Computed values

* Cs4HgP2S8 (P-1): r2SCAN + spin-orbit coupling valence-band spin splitting 0.00 meV, valence-band spin-splitting coefficient α 0.00 eV Å, SOC-induced conduction-band spin splitting 0.00 meV, k-linear conduction-band spin-splitting coefficient 0.00 eV Å
* RbAgI4 (C2/m): r2SCAN + spin-orbit coupling valence-band spin splitting 0.00 meV, valence-band spin-splitting coefficient α 0.00 eV Å, SOC-induced conduction-band spin splitting 0.00 meV, k-linear conduction-band spin-splitting coefficient 0.00 eV Å
* SnGeI4 (P2/m): r2SCAN + spin-orbit coupling valence-band spin splitting 0.00 meV, valence-band spin-splitting coefficient α 0.00 eV Å, SOC-induced conduction-band spin splitting 0.00 meV, k-linear conduction-band spin-splitting coefficient 0.00 eV Å
* NaAgPbBr4 (Imma): r2SCAN + spin-orbit coupling valence-band spin splitting 0.00 meV, valence-band spin-splitting coefficient α 0.00 eV Å, SOC-induced conduction-band spin splitting 0.00 meV, k-linear conduction-band spin-splitting coefficient 0.00 eV Å